1. Ga1 O6 Sb1 Ti1 (P4₂nm, tetragonal): r²SCAN (remark: without LO-TO splitting) ω_max(Γ) 805 cm-1